With r2SCAN+rVV10, we obtain for Fm-3m TaN(100) on I23 Bi12GeO20(100) a shortest distance across of 1.78 Å and an interface dipole of -0.00322 eV. With r2SCAN+rVV10, we obtain for TiSb2(101) [I4/mcm]/InSb(110) [F-43m] a shortest distance across of 2.78 Å and an interface dipole of -0.25 eV. With r2SCAN+rVV10, we obtain for TiC(100) [Fm-3m]/Ca2Si(100) [Pnma] a shortest distance across of 2.55 Å and an interface dipole of 1.98 eV. With r2SCAN+rVV10, we obtain for Fd-3m TiW(100) [bcc (100)] on F-43m BAs(110) a shortest distance across of 2.11 Å and an interface dipole of -1.18 eV. With r2SCAN+rVV10, we obtain for TiAl3(101) [I4/mmm]/CdTe(110) [F-43m] a shortest distance across of 2.57 Å and an interface dipole of 0.290 eV. Calculations on CuAu3(100) [Pm-3m]/LiF(100) [Fm-3m] with r2SCAN+rVV10 yield a shortest distance across of 2.70 Å and an interface dipole of 1.18 eV. Calculations on Fm-3m Au(111) on P42/ncm AuI(001) with r2SCAN+rVV10 yield a shortest distance across of 3.10 Å and an interface dipole of 0.754 eV. Calculations on LaBi(100) [Fm-3m]/ZnSe(110) [F-43m] with r2SCAN+rVV10 yield a shortest distance across of 2.81 Å and an interface dipole of -0.788 eV. Calculations on MgGeP2(001) [I-42d]/AlInAs2(001) [P-4m2] [zincblende (100)] with r2SCAN+rVV10 yield a shortest distance across of 2.39 Å. Calculations on Pm-3n Nb3Ge(110) on F-43m CdTe(110) with r2SCAN+rVV10 yield a shortest distance across of 2.75 Å and an interface dipole of -0.60 eV. With r2SCAN+rVV10, we obtain for SiO2(10-10) [P3221]/AlPO4(0001) [P3121], lattice match 2 a shortest distance across of 1.61 Å. With r2SCAN+rVV10, we obtain for P-421c Pd4Se(001) on I-43d Sc4C3(100) a shortest distance across of 1.97 Å. Calculations on NbAs(001) [I41md]/Au(100) [Fm-3m], lattice match 4 with r2SCAN+rVV10 yield a shortest distance across of 2.61 Å. With r2SCAN+rVV10, we obtain for I4/mmm In(110) on P2/c ScNbO4(11-1) a shortest distance across of 2.32 Å and an interface dipole of 0.06 eV. With r2SCAN+rVV10, we obtain for Cmc21 WP2(010) on P-3m1 ZrS2(0001) a shortest distance across of 3.28 Å and an interface dipole of -0.385 eV. With r2SCAN+rVV10, we obtain for La(0001) [P63/mmc]/GaP(111)B [F-43m] a shortest distance across of 2.89 Å. Calculations on MgCu2(100) [Fd-3m]/NaCl(100) [Fm-3m] with r2SCAN+rVV10 yield a shortest distance across of 2.66 Å and an interface dipole of 1.38 eV. With r2SCAN+rVV10, we obtain for GeO2(110) [P42/mnm]/C(110) [Fd-3m] a shortest distance across of 1.38 Å. Calculations on MoN(10-10) [P63mc]/CuAlO2(10-10) [P63/mmc] with r2SCAN+rVV10 yield a shortest distance across of 2.02 Å. With r2SCAN+rVV10, we obtain for Ag2ZnSnS4(001) [I-42m]/La2Sn2O7(100) [Fd-3m] a shortest distance across of 2.23 Å. Calculations on Fm-3m Ni(100) on Pnma NdBO3(101) with r2SCAN+rVV10 yield a shortest distance across of 1.98 Å and an interface dipole of 1.93 eV. Calculations on TiGa3(112) [I4/mmm]/YAlO3(001) [Pnma] with r2SCAN+rVV10 yield a shortest distance across of 1.96 Å and an interface dipole of 0.604 eV. Calculations on Ag(100) [Fm-3m]/NaTlO2(10-14) [R-3m] with r2SCAN+rVV10 yield a shortest distance across of 2.39 Å and an interface dipole of 0.321 eV. Calculations on Pm-3m NiAl(110) on C2/m Sb2AsS2(20-1) with r2SCAN+rVV10 yield a shortest distance across of 2.38 Å and an interface dipole of 0.46 eV.